Calculated properties

Within Boltzmann equation in r2SCAN, with K's mass set to 132.9, KHg$_2$AlTe$_4$ [P3$_1$21] (temperature: 300, mass of: K, mass: 132.9) is found to have a coherence fraction κ$_C$/(κ$_P$ + κ$_C$) at room temperature from r2SCAN BTE calculations with one element's mass modified of 40.00 %, a four-phonon contribution to the total scattering rate of heat-carrying phonons at room temperature with one element's mass modified (BTE, r2SCAN) of 17.0 %, a phonon mean free path at 50% cumulative lattice thermal conductivity at room temperature (BTE, r2SCAN, one element's mass changed) of 11.7 nm, a lattice thermal conductivity along the a axis at room temperature from the Boltzmann transport equation in r2SCAN with the atomic mass of one element changed of 0.28 W/(m·K), a b-axis lattice thermal conductivity at room temperature (BTE, r2SCAN) with the atomic mass of one element changed of 0.28 W/(m·K) and a lattice thermal conductivity along the c axis at room temperature (BTE, r2SCAN, one element's mass modified) of 0.14 W/(m·K).
ordered Mg$_{0.5}$Cd$_{0.25}$Zn$_{0.25}$Se [I$\bar{4}$2m] (temperature: 300, mass of: Mg, mass: 65.4) was studied in Boltzmann equation in r2SCAN, with Mg's mass set to 65.4, where its coherence fraction κ$_C$/(κ$_P$ + κ$_C$) at room temperature from r2SCAN BTE calculations with one element's mass modified equals 2.00 %, its four-phonon contribution to the total scattering rate of heat-carrying phonons at room temperature with one element's mass modified (BTE, r2SCAN) equals 15.0 %, its phonon mean free path at 50% cumulative lattice thermal conductivity at room temperature (BTE, r2SCAN, one element's mass changed) equals 103.3 nm, its lattice thermal conductivity along the a axis at room temperature from the Boltzmann transport equation in r2SCAN with the atomic mass of one element changed equals 7.87 W/(m·K), its b-axis lattice thermal conductivity at room temperature (BTE, r2SCAN) with the atomic mass of one element changed equals 7.87 W/(m·K) and its lattice thermal conductivity along the c axis at room temperature (BTE, r2SCAN, one element's mass modified) equals 7.16 W/(m·K).
MgAl$_2$SnP$_4$ [I$\bar{4}$] (temperature: 300, grain: 20, mass of: Sn, mass: 27.0) was studied in Boltzmann equation in r2SCAN, with Sn's mass set to 27, where its coherence fraction κ$_C$/(κ$_P$ + κ$_C$) at room temperature from r2SCAN BTE calculations with one element's mass modified equals 0.32 %, its four-phonon contribution to the total scattering rate of heat-carrying phonons at room temperature with one element's mass modified (BTE, r2SCAN) equals 7.6 %, its phonon mean free path at 50% cumulative lattice thermal conductivity at room temperature (BTE, r2SCAN, one element's mass changed) equals 241.0 nm, its lattice thermal conductivity along the a axis at room temperature from the Boltzmann transport equation in r2SCAN with the atomic mass of one element changed equals 44.95 W/(m·K), its b-axis lattice thermal conductivity at room temperature (BTE, r2SCAN) with the atomic mass of one element changed equals 44.95 W/(m·K) and its lattice thermal conductivity along the c axis at room temperature (BTE, r2SCAN, one element's mass modified) equals 43.36 W/(m·K).
Mg$_3$In$_2$S$_6$ [C2/m] (temperature: 300, grain: 20, mass of: In, mass: 24.3) was studied in Boltzmann equation in r2SCAN, with In's mass set to 24.3, where its coherence fraction κ$_C$/(κ$_P$ + κ$_C$) at room temperature from r2SCAN BTE calculations with one element's mass modified equals 18.64 %, its four-phonon contribution to the total scattering rate of heat-carrying phonons at room temperature with one element's mass modified (BTE, r2SCAN) equals 10.3 %, its phonon mean free path at 50% cumulative lattice thermal conductivity at room temperature (BTE, r2SCAN, one element's mass changed) equals 13.9 nm, its lattice thermal conductivity along the a axis at room temperature from the Boltzmann transport equation in r2SCAN with the atomic mass of one element changed equals 2.66 W/(m·K), its b-axis lattice thermal conductivity at room temperature (BTE, r2SCAN) with the atomic mass of one element changed equals 2.30 W/(m·K) and its lattice thermal conductivity along the c axis at room temperature (BTE, r2SCAN, one element's mass modified) equals 3.29 W/(m·K).